DFT (r2SCAN) gives an interstitial Mg atom (Mg(i)) in Hf1 N4 Zr2 (space group Cmcm) (remark: may include the filling of a band) a single-atom magnesium binding energy in the host of -0.90 eV and a single-Mg insertion potential of -0.45 V.